According to r2SCAN, Gd2Co2Ru3Ga9 (I4/mmm, no. 139) has a magnetic moment of 0.00 μB/formula unit.
At the r2SCAN+rVV10 level, InAlNbSe5 (Pc, no. 7) shows a magnetic moment of 0.00 μB/formula unit.
According to r2SCAN+rVV10, LiAlP2S6 (C2/c, no. 15) has a magnetic moment of 0.00 μB/formula unit.
At the LDA level, Pt2NiGa (P4/mmm, no. 123) shows a magnetic moment of 0.00 μB/formula unit.
At the r2SCAN+U level, NaTl2UCl6 (C2/m) shows a magnetic moment of 3.0 μB/formula unit.
At the r2SCAN+rVV10 level, gadolinium oxybromide (GdOBr) (P4/nmm, no. 129) shows a magnetic moment of 0.00 μB/formula unit.
At the PBEsol level, B2 NiMn shows a magnetic moment of 4.32 μB/formula unit.
According to r2SCAN, hexagonal GOS (remark: other calculations of this phase find no net moment) has a magnetic moment of 14.0 μB/formula unit.
At the PBE level, magnesium dichromate (MgCr2O7) (Pm, no. 6) shows a magnetic moment of 0.00 μB/formula unit.
According to r2SCAN+rVV10, Ba2Sr2O(O2)3 (P4/mmm, no. 123) has a magnetic moment of 0.00 μB/formula unit.
At the r2SCAN level, Mg3CuAu4 (P4/mmm, no. 123) shows a magnetic moment of 0.00 μB/formula unit.
At the r2SCAN level, wolframite-type GaTaO4 (P2/c) shows a magnetic moment of 0.00 μB/formula unit.
According to r2SCAN, Hf5O2 (C2/c, no. 15) has a magnetic moment of 0.00 μB/formula unit.
According to r2SCAN, Ti3Co2Cu (P-3m1) (remark: another spin order may be lower) has a magnetic moment of 0.89 μB/formula unit.
At the r2SCAN+rVV10 level, germanium difluoride (GeF2) (Pnma, no. 62) shows a magnetic moment of 0.00 μB/formula unit.
According to r2SCAN, PbSnS2 (R-3m, no. 166) has a magnetic moment of 0.00 μB/formula unit.